Simulation summary

In the lab, Co (hcp, P63/mmc) shows a heat capacity of 24.4 J/(mol K) (298 K). At the r2SCAN, quasi-harmonic to first order, at constant pressure, with the electrons' part, if any level, fcc Co shows a heat capacity at constant pressure at 300 K by r2SCAN of 23.6 J/(mol K).

At the DFT-r2SCAN level, PtAl with nickel occupying 1 out of 12 platinum sites and gallium occupying 6 out of 12 aluminum sites shows a volume change on forming from the elements of -10.6 %, a heat of formation of -0.866 eV/atom and an energy above competing phases of 0.0034 eV/atom.

At the r2SCAN+rVV10 level, LiZnPSe$_{4}$ (space group I$\bar{4}$, no. 82) shows a vibrational entropy (50 K) of 37.1 J/(mol K), a vibrational entropy (100 K) of 90.3 J/(mol K), a vibrational entropy (200 K) of 175.0 J/(mol K), a vibrational entropy (298 K) of 234.5 J/(mol K), a vibrational entropy (600 K) of 350.0 J/(mol K) and a vibrational entropy (1000 K) of 437.5 J/(mol K).

At the DFT-r2SCAN level, Pd$_{6}$GaSn$_{2}$ (space group P$\bar{6}$2m, no. 189) shows an energy above hull of 1 meV/atom, a cohesive energy of 4.34 eV/atom, a states at Fermi level of 0.33 per eV per atom, an unenhanced Sommerfeld coefficient of 6.93 mJ/(mol K²), a density of 10.69 g/cm³ and a formation energy with spin-orbit coupling of -0.559 eV/atom.

According to PBEsol+DMFT, NbCu7 (space group Fm-3m) (on the lattice of CrCu7) has an electronic heat capacity coefficient γ of 36.664 mJ/(mol K²).

At the DFT-r2SCAN level, Ti$_{4}$C$_{3}$N (space group Pm$\bar{3}$m, no. 221) shows an isochoric heat capacity (50 K) of 4.8 J/(mol K), an isochoric heat capacity (100 K) of 32.8 J/(mol K), an isochoric heat capacity (200 K) of 97.6 J/(mol K), an isochoric heat capacity (298 K) of 137.6 J/(mol K), an isochoric heat capacity (600 K) of 180.0 J/(mol K) and an isochoric heat capacity (1000 K) of 192.0 J/(mol K).

According to DFT-r2SCAN, ScNb2Si2 (space group P4/mbm) has an energy above hull of 34 meV/atom, a cohesive energy of 6.01 eV/atom, a states at Fermi level of 0.42 per eV per atom, an unenhanced Sommerfeld coefficient of 4.95 mJ/(mol K²) and a density of 5.80 g/cm³.

At the DFT-r2SCAN level, MnPt (space group P4/mmm, no. 123) shows an energy above hull of 0.0 meV/atom, a cohesive energy of 5.21 eV/atom, a states at Fermi level of 0.09 per eV per atom, an unenhanced Sommerfeld coefficient of 0.42 mJ/(mol K²), a density of 14.13 g/cm³ and a formation energy with spin-orbit coupling of -0.739 eV/atom.

According to r2SCAN+rVV10, CsPSeS$_{2}$ (space group Immm, no. 71) has an isochoric heat capacity (50 K) of 48.5 J/(mol K), an isochoric heat capacity (100 K) of 77.0 J/(mol K), an isochoric heat capacity (200 K) of 100.5 J/(mol K), an isochoric heat capacity (298 K) of 111.0 J/(mol K), an isochoric heat capacity (600 K) of 120.5 J/(mol K) and an isochoric heat capacity (1000 K) of 123.0 J/(mol K).

At the DFT-r2SCAN level, Mn2Bi3 (space group R-3c) shows an energy above hull of 111 meV/atom, a cohesive energy of 2.59 eV/atom, a states at Fermi level of 0.52 per eV per atom, an unenhanced Sommerfeld coefficient of 6.15 mJ/(mol K²), a density of 9.22 g/cm³ and a formation energy with spin-orbit coupling of 0.083 eV/atom.

According to DFT-r2SCAN, Na3Si17 (space group Fd-3m) has an energy above hull of 21 meV/atom, a cohesive energy of 4.13 eV/atom, a states at Fermi level of 0.28 per eV per atom, an unenhanced Sommerfeld coefficient of 13.2 mJ/(mol K²) and a density of 2.28 g/cm³.

According to PBEsol+DMFT, Ti$_{6}$CO$_{2}$ (space group Pnnm, no. 58) has an electronic heat capacity coefficient γ of 21.267 mJ/(mol K²).

At the DFT-r2SCAN level, Cu$_{2}$PdO$_{4}$ (space group P$\bar{1}$, no. 2) shows a vibrational entropy (50 K) of 6.3 J/(mol K), a vibrational entropy (100 K) of 29.4 J/(mol K), a vibrational entropy (200 K) of 84.0 J/(mol K), a vibrational entropy (298 K) of 133.0 J/(mol K), a vibrational entropy (600 K) of 239.4 J/(mol K) and a vibrational entropy (1000 K) of 324.8 J/(mol K).

According to DFT-r2SCAN, LaRh$_{2}$P (space group Cmcm, no. 63) has an energy above hull of 0.0 meV/atom, a cohesive energy of 5.71 eV/atom, a states at Fermi level of 0.46 per eV per atom, an unenhanced Sommerfeld coefficient of 4.32 mJ/(mol K²) and a density of 8.52 g/cm³.

According to DFT-r2SCAN, CuZnGa4 (space group I4/mcm) has an energy above hull of 40 meV/atom, a cohesive energy of 2.80 eV/atom, a states at Fermi level of 0.24 per eV per atom, an unenhanced Sommerfeld coefficient of 3.36 mJ/(mol K²) and a density of 7.06 g/cm³.

Experimentally, BaAl2Si2O8 (phase not stated) has a standard entropy of 236.8 J/(mol K) (298 K). According to DFT-r2SCAN, paracelsian (BaAl$_{2}$Si$_{2}$O$_{8}$) has a vibrational entropy (50 K) of 17 J/(mol K), a vibrational entropy (100 K) of 57 J/(mol K), a vibrational entropy (200 K) of 140 J/(mol K), a vibrational entropy (298 K) of 214 J/(mol K), a vibrational entropy (600 K) of 387 J/(mol K) and a vibrational entropy (1000 K) of 538 J/(mol K).